At the r2SCAN+rVV10 level, Li$_{2}$Sn(OH)$_{6}$·2H$_{2}$O in P2$_{1}$/c (for T = 300 K) shows a κ$_{lat}$ (grain size 100 nm) of 4.2 W/m-K and an isochoric heat capacity Cv of 2.62 MJ/(m³ K).